Computed values

| compound | space group | case | functional | remark | result | experiment |
|---|---|---|---|---|---|---|
| ZrSiO4 | I41/amd | N on O's site next to Y on Zr's site | HSE06 hybrid DFT | N_O–Y_Zr(+4) may not be converged; the host may rearrange around N_O–Y_Zr(+4); N_O(+5) can rearrange into a lower defect; N_O(+5) may not be converged; the host may rearrange around N_O(+5) | association energy (N_O⁵⁺ + Y_Zr¹⁻ → (N_O-Y_Zr)⁴⁺, positive means attraction) 1.90 eV | - |
| Na₂CrH₂F₈ | C2/m | - | r2SCAN+U | - | 1D u_rms(Na) at 0 K 0.069 Å; 1D u_rms(Cr) at 0 K 0.042 Å; 1D u_rms(H) at 0 K 0.136 Å; 1D u_rms(F) at 0 K 0.069 Å | - |
| Ga₄GeSb₂Se | I4̄2m | temperature: 300, mass of: Sb, mass: 75.0 | Boltzmann equation in r2SCAN+rVV10, with Sb's mass set to 75 | - | orientation-averaged phonon thermal conductivity at room temperature from the Boltzmann transport equation using r²SCAN and a modified mass for one element 10.15 W/mK; phonon thermal conductivity κph in the highest-κ direction at room temperature, from the Boltzmann equation with r2SCAN and a modified mass for one element 10.31 W/mK; smallest principal component of the lattice thermal conductivity tensor at room temperature from the Boltzmann transport equation with r²SCAN and a modified mass for one element 10.07 W/mK; lattice thermal conductivity anisotropy κ_max/κ_min at room temperature with one element's mass changed (BTE, r2SCAN) 1.02; mean phonon thermal conductivity of the isotopically pure crystal at room temperature from the Boltzmann transport equation in r2SCAN, with the mass of one element altered 10.33 W/mK; mean relative phonon linewidth at room temperature (BTE, r2SCAN, one element's mass changed) 1.10 % | - |
| cubic Laves phase HoAl₂ | - | - | r2SCAN meta-GGA | - | reflectivity for light of wavelength 450 nm 58 %; reflectivity for light of wavelength 550 nm 66 %; reflectivity for light of wavelength 633 nm 62 %; reflectivity for light of wavelength 650 nm 61 % | - |
| a-SiO₂/(Gd,Ta)Ox/a-HfO₂ (Gd:Ta = 75:25 in the interlayer) | - | - | r2SCAN meta-GGA | a learned potential made the glass | threshold voltage shift -0.300 V; additional thickness 2.84 Å; E_form per cation w.r.t. crystalline oxide -0.118 eV | - |
| Sb5O7I | Pnn2 | - | r2SCAN with independent particles and HSE06's gap, at long wavelengths | - | Δn(ω→0) in the IPA 0.039; n(0) (IPA) 2.12 | Sb5O7I (2MA (beta), Pc): size of the birefringence 0.035 (at 632.8 nm, 298 K, in the a-c plane); Sb5O7I (2MC (alpha), P21/c): refractive index 2.3 (n2, second main vibration direction in the a-c plane) |
| NbPS | Immm | - | PET-MAD-S 1.6 (machine-learned potential) | without LO-TO splitting | ω_max(Γ) 357 cm-1 | - |
| Ba₂Cu₃O₅ | Immm | - | HSE06 hybrid DFT | - | maximum absolute site-projected moment within Cu spheres 0.68 μB; maximum absolute site-projected moment within O spheres 0.12 μB | - |
| RbTiTe₂ | C2/c | - | r2SCAN+rVV10 | - | c-axis hole mass mh,c 2.3 m₀ | - |
| Fe(N₂H₅)₂(SO₄)₂ | P1̄ | - | r2SCAN+U+rVV10 | - | mass per unit volume 2.44 g/cm³ | - |
| Ti₅RhSb₂ | I4/mcm | (1 1 0) surface, top layer a half-occupied layer of Ti₂Sb₂, then 2 Ti | r2SCAN meta-GGA | - | work function 4.12 eV | - |
| ScMnSi₂ | Pbam | (0 0 1) surface, top layer 4 Si, then 2 Si and, on the other side, top layer 2 Si, then Sc₂Mn₃ | r2SCAN meta-GGA | - | mean surface energy γ 1.70 J m-2; half the trace of the mean surface stress tensor (tensile positive) -0.6 N/m | - |
| BaLa₂FeS₅ | I4/mcm | Sb_Fe center, 1 in 4 | optB88-vdW | - | net spin magnetic moment per cell 11 μB; largest single-site spin moment (m_max) 3.086 μB | - |
| Pb₄Se₂STe | Cm | - | GFN1-xTB (tight binding) | - | wavenumber of the lowest-lying optical phonon at the Brillouin zone centre (negative if imaginary) 25.51 cm-1 | - |
| In₄SnS₄ | Pa3̄ | neutral Vac_S center, site 8c at 0.42 0.42 0.42, S-rich | r2SCAN+rVV10 | - | defect formation energy (no ionic relaxation) 2.94 eV; change in total magnetic moment 0.0 μB | - |
| NaIrTe₂ | R3m | - | PBEsol on HSE06 bands + SOC | - | isotropic average of the electron mobility at room temperature 375.0 cm²/(V s); μn (⊥ c, T = 300 K) 425.1 cm²/(V s); μe,∥c (300 K) 274.8 cm²/(V s) | - |